Computed values

1. TlNiTiTe3 (space group P21/m): r2SCAN, with a core hole mean Te 3d5/2 core-level binding energy from core-hole calculations 572.20 eV, span of 3d5/2 XPS binding energies over all tellurium sites 0.44 eV
2. trigonal Al₂Pb₂Te₅ (space group P3̄m1), element: Te: r2SCAN, with a core hole mean Te 3d5/2 core-level binding energy from core-hole calculations 572.40 eV, span of 3d5/2 XPS binding energies over all tellurium sites 1.57 eV